r²SCAN predicts that Au2InPd7Sn2 (space group Cm) has a volume of the conventional unit cell (24 atoms) of 401.9 Å³.
r²SCAN predicts that MnCuAs (space group Pnma) has a volume of the unit cell of 181.9 Å³ and a number of atoms in the cell of 12.
PBEsol predicts that Zr3Au6Fe2Co (space group C2/m) has a cell volume V of 383.6 Å³, a number of atoms in the cell of 24 and a volume per atom of 15.98 Å³.
vdW-DF-cx predicts that alpha-SnO (space group P4/nmm) has a volume of the conventional unit cell (Z = 2) of 68.80 Å³.
vdW-DF-cx gives CaN2Cl2 (space group C2/m) a unit-cell volume of 256.6 Å³ and a number of formula units Z of 2.
PET-OMat-S (machine-learned potential) predicts that In4Ga3P3As4 (space group R3m) has a cell volume V (hexagonal axes, Z = 3) of 1084 Å³ and a volume per atom of 25.81 Å³.
r²SCAN gives Mg4N2Se (space group Cmcm) a cell volume (Z = 4) of 391.5 Å³.
r²SCAN predicts that marcasite RuP2 has a unit cell volume of 87.33 Å³ and a number of formula units Z of 2.
r²SCAN predicts that Pt5Ge (space group C2/m) has a unit-cell volume (12 atoms) of 184.6 Å³.
r²SCAN predicts that VRh6Sb (space group P4/mmm) has a unit cell volume (Z = 1) of 114.2 Å³ and a volume per atom of 14.28 Å³.
PBE gives Co4Ni3Cu5 (space group Pmm2) a unit cell volume (12 atoms) of 136.1 Å³.
r2SCAN, at 300 K with vibrations predicts that ZnGa2O4 spinel has a unit-cell volume (Z = 8) of 584.1 Å³ and a volume per atom of 10.43 Å³.
PBEsol predicts that Ti4GaN2S (space group P-6m2) has a volume of the unit cell of 97.99 Å³ and a number of atoms in the cell of 8.
PBEsol gives Na2Hf3N4 (space group R-3m) a unit-cell volume (hexagonal axes, 27 atoms) of 378.8 Å³ and a volume per atom of 14.03 Å³.
r2SCAN+rVV10 predicts that CdBi2 (space group P21/c) has a unit cell volume of 367.1 Å³ and a number of formula units Z of 4.
LDA predicts that Heusler TiCo2Sn has a unit cell volume (16 atoms) of 210.3 Å³.
LAK predicts that rock-salt CsCl (space group Fm-3m) has a cell volume V (Z = 4) of 337.6 Å³ and a volume per atom of 42.20 Å³.
Stillinger-Weber (force field) gives CdTe a unit cell volume of 275.4 Å³, a number of atoms in the cell of 8 and a volume per atom of 34.43 Å³.
PBE predicts that Ti5ON4 (space group I4/mmm) has a unit cell volume of 192.6 Å³ and a number of formula units Z of 2.
r²SCAN gives Ba2SnO3 (space group P-3m1) a volume of the conventional unit cell of 254.4 Å³ and a number of formula units Z of 2.
r²SCAN predicts that Ti9In3O2 (space group C2/m) has a volume of the unit cell (Z = 2) of 438.2 Å³ and a volume per atom of 15.65 Å³.
PBE+D3 gives vacancy-ordered double perovskite Cs2TeBr6 (space group Fm-3m) a unit-cell volume (36 atoms) of 1322 Å³.
r2SCAN+U gives CrSbF10 (space group P21/c) a cell volume V (Z = 4) of 672.0 Å³.
r2SCAN+rVV10 predicts that K6CuAsO2 (space group Cmmm) has a volume of the unit cell of 508.2 Å³, a number of formula units Z of 2 and a volume per atom of 25.41 Å³.